At the r²SCAN+rVV10 level, CaSnAs (space group P4/nmm) shows a Sn 5s orbital occupancy per atom of 1.5, a Sn 5s-band center vs. EF (occupied states) of -7.36 eV, a Sn 5p orbital occupancy per atom of 2.5, an As 4s orbital occupancy per atom of 1.7, an As 4s-band center vs. EF (occupied states) of -10.47 eV and an As 4p orbital occupancy per atom of 4.5.
According to r²SCAN+rVV10, YZnInTe3 (space group Pnma) has an Y 4d orbital occupancy per atom of 1.9, a Zn 3d orbital occupancy per atom of 10, a centre of gravity of the occupied Zn 3d states with respect to the top of the valence band of -7.42 eV, an In 5s orbital occupancy per atom of 1.9, a centre of gravity of the occupied In 5s states with respect to the top of the valence band of -3.49 eV and an In 5p orbital occupancy per atom of 1.1.
According to r²SCAN+rVV10, Rb4KCe3Se8 (space group R-3m) has a Rb 4p orbital occupancy per atom of 6.0, a Rb 4p-band center vs. EF (occupied states) of -11.03 eV, a K 3p orbital occupancy per atom of 6.0, a K 3p-band center vs. EF (occupied states) of -12.86 eV, a Ce 5d orbital occupancy per atom of 2.0 and a Ce 4f orbital occupancy per atom of 1.0.
According to r²SCAN, MgTiNi2Sn2 (space group R3m) has a Sn 5p orbital occupancy per atom of 3.4 and a Sn 5p-band center vs. EF (occupied states) of -2.64 eV.
At the r²SCAN+rVV10 level, Rb4CePu3S8 (space group R-3m) shows a Pu 5f orbital occupancy per atom of 5.3, a centre of gravity of the occupied Pu 5f states with respect to the top of the valence band of -1.08 eV, a S 3p orbital occupancy per atom of 4.8 and a centre of gravity of the occupied S 3p states with respect to the top of the valence band of -3.17 eV.
According to r²SCAN+rVV10, C14H26AuF6N10Ni2O4P (space group P-1) has a Ni 3d orbital occupancy per atom of 8.3, a centre of gravity of the occupied Ni 3d states with respect to the top of the valence band of -1.54 eV, an Au 5d orbital occupancy per atom of 9.0, a centre of gravity of the occupied Au 5d states with respect to the top of the valence band of -6.64 eV, a C 2p orbital occupancy per atom of 2.6 and a centre of gravity of the occupied C 2p states with respect to the top of the valence band of -5.83 eV.
At the r²SCAN level, Zn2In2O5 (space group P63/mmc) shows an O 2p orbital occupancy per atom of 5.1 and a centre of gravity of the occupied O 2p states with respect to the top of the valence band of -2.29 eV.
According to r²SCAN+rVV10, Ag3PTe4 (space group Pmn21) has an Ag 4d orbital occupancy per atom of 9.9, a centre of gravity of the occupied Ag 4d states with respect to the top of the valence band of -4.30 eV, a P 3p orbital occupancy per atom of 3.2, a centre of gravity of the occupied P 3p states with respect to the top of the valence band of -5.80 eV, a Te 5s orbital occupancy per atom of 1.8 and a centre of gravity of the occupied Te 5s states with respect to the top of the valence band of -11.47 eV.